According to hybrid DFT (HSE06), the Ti 2p3/2 photoelectron line of cubic CaTiO3 (space group Pm-3m, cubic) has a binding energy below the valence band edge of 455.42 eV.
According to r2SCAN + SOC, Cu3P4S3Br3 (space group Pnma, orthorhombic) has a VB spin splitting of 0.00 meV, a spin-splitting coefficient αVB of 0.00 eV Å, a spin-splitting energy ΔE (CB) of 0.00 meV and a spin-splitting strength α in the conduction band of 0.00 eV Å.
At the DFT (r2SCAN) level, NaCm2F9 (space group Cc, monoclinic) shows a minimum Cm–F interatomic distance of 2.21 Å and a nearest-neighbour bond length d(Na–F) of 2.32 Å.
At the r2SCAN+rVV10 level, C14H11DyN2O11 (space group P-1) (remark: 4f levels left out) shows an energy above hull (E_hull) of 159 meV/atom and a density of 2.41 g/cm³.
According to r2SCAN+rVV10, CsLaFeZr6Cl18 (space group P-31c, trigonal) has a modulus of rigidity (G) of 10.9 GPa, a Young's modulus (Y) of 28.0 GPa, a transverse contraction ratio of 0.28, a density of 3.45 g/cm³, a bulk modulus of 21.3 GPa and a universal elastic anisotropy index of 0.17.
At the r2SCAN+rVV10 level, SrF2(110) (Fm-3m) on top of Au(110) (Fm-3m) (remark: this method missed its lab check) shows a cross-plane DC dielectric constant of the film of 6.40.
According to r2SCAN + SOC, Fe2Ir9Cu (space group P4/mmm) has a Cu orbital moment for magnetization along the c axis of -0.003 μB and an orbital moment μL of Cu for spins parallel to the a axis of -0.001 μB.
According to r2SCAN+rVV10 with HSE06 band edges, interstitial Sb in zinc-blende GaSb (space group F-43m) has a ZPL (h⁺ capture at q = -1) of 0.71 eV, a lattice relaxation energy for hole capture by the -1 charge state of 0.10 eV, a mean phonon energy of the q → q + 1 hole-capture transition with q = -1 of 19 meV, a lower bound on the Huang–Rhys factor S for hole capture in charge state -1 of 5.1, a ΔEb (classical, nonradiative hole capture, q = -1) of 0.93 eV and a PL peak position for radiative hole capture by the -1 charge state of 0.61 eV.